Q: What does EAM (force field) give for FeCoPtNi in Pmm2, no. 25?
A: The unit-cell volume (4 atoms) is 46.69 Å³ and the volume per atom is 11.67 Å³.

Q: What does r²SCAN give for CaLaH5 in R-3m?
A: The cell volume (hexagonal axes) is 515.3 Å³, the number of atoms in the cell is 42 and the volume per atom is 12.27 Å³.

Q: What does r²SCAN give for Cm2Tc2O7 in Fd-3m, no. 227?
A: The unit cell volume (88 atoms) is 1127 Å³.

Q: What does B3LYP give for TlNaCdO2 in C2/m, no. 12?
A: The conventional cell volume is 387.8 Å³ and the number of atoms in the cell is 20.

Task: estimate the r2SCAN+U result for Rb2CoO4 in Pnma, no. 62.
Answer: conventional cell volume (Z = 4) 507.6 Å³ and volume per atom 18.13 Å³

Task: estimate the AM05 result for RuAl2 in Fddd.
Answer: conventional cell volume 328.0 Å³, number of formula units Z 8 and volume per atom 13.67 Å³

Task: estimate the PET-OMat-S (machine-learned potential) result for GaB4As3P2 in R3m, no. 160.
Answer: cell volume V (hexagonal axes, Z = 3) 437.5 Å³

Q: What does DFT-LDA give for orthorhombic PrScO3?
A: The unit cell volume is 251.6 Å³, the number of atoms in the cell is 20 and the volume per atom is 12.58 Å³.